Simulation summary

Ca₂Zr₃O₈(100) surface (C2/m, monoclinic), Ca termination above 2 O, from the bulk band edges
functional: DFT (r2SCAN)
surface electron affinity: 0.31 eV

Na2PdCl6 (R-3), sheet, 1 layer
functional: r2SCAN+D3(BJ)
surface electron affinity: 6.10 eV